Computed values

crystal, space group, case, theory, remark, result
Mg2HgS3, Fdd2, "Al_{Mg} center, 8a site (0, 0, 0), most favorable growth conditions for the defect", r²SCAN with HSE06 band edges, further charges may be stable, formation energy with Fermi level at valence band top (charge +1) -1.73 eV; formation energy with Fermi level at valence band top (charge -1) 4.01 eV
Pb6ZrO8, I4/mmm, (001) slab, r2SCAN, -, surface ionization energy 4.5 eV
cubic ZrO2(110)/foordite SnNb2O6(100) stack, -, -, r²SCAN+rVV10, -, work of separation 1.07 J/m²; shortest distance across 2.05 Å; interface dipole -0.47 eV
zinc-blende cadmium(II) selenide, -, conduction electrons, HSE06+SOC, -, highest power factor over relaxation time (300 K) 1.3 ×10¹⁰ W/(m K² s); highest power factor over relaxation time (600 K) 3.6 ×10¹⁰ W/(m K² s); highest power factor over relaxation time (900 K) 6.5 ×10¹⁰ W/(m K² s)
BaAgCuSiSe4, I-4, -, r²SCAN+rVV10, -, bulk modulus 53 GPa
ZrCrSi2, Pbam, "neutral V_{Si} center, 4h site at (0.04, 0.62, 0.5), Si-rich conditions", r2SCAN, -, unrelaxed formation energy 2.33 eV; change of net moment 1.2 μB
Mg3Ir, P63cm, -, r2SCAN, -, shear modulus 34.9 GPa; Young's modulus 91.6 GPa; Poisson ratio 0.31; density 6.02 g/cm³; hydrostatic bulk modulus 81.3 GPa; universal anisotropy index 0.23
orthorhombic perovskite sodium nickel trifluoride, -, -, r²SCAN+U and HSE06, -, highest polar longitudinal frequency 537 cm-1
ZrSnGe, I41/amd, -, r2SCAN, -, magnetic moment 0.0 μB per atom
Y2MgSe4, Pnma, -, r²SCAN+rVV10, -, "electrons per atom (filled shells, Y 4d) 1.7; electrons per atom (filled shells, Se 4p) 4.9; band centre from the valence band top (filled shells, Se 4p) -1.77 eV"
MgNbPd4, C2/m, -, r2SCAN, -, mean Bader charge (Mg) 1.59 e; mean Bader charge (Nb) 1.26 e; mean Bader charge (Pd) -0.71 e
NbNi2Si2, P4/mbm, -, r2SCAN, -, density of states within about 0.2 eV of the Fermi level 0.597 states/eV per atom
Y2VGa6, P-3m1, -, r2SCAN, -, field gradient Vzz (Y) 2.52 ×10²¹ V/m²; field gradient's asymmetry (Y) 0.09; field gradient Vzz (V) -1.71 ×10²¹ V/m²; field gradient's asymmetry (V) 0.26; quadrupole coupling size (V) 2.15 MHz; highest NQR line (V) 0.457 MHz
BaHfV2O8, P-3m1, -, r2SCAN, without LO-TO splitting, highest zone-center phonon 989 cm⁻¹
La2PdSi3, Fmmm, -, r2SCAN, -, interband ε2 (3 eV) 14; interband ε2 (5 eV) 9.1
La4Y3ScTe8, R-3m, -, r²SCAN+rVV10, -, reflectance (450 nm) 13 %; reflectance (550 nm) 18 %; reflectance (633 nm) 33 %; reflectance (650 nm) 35 %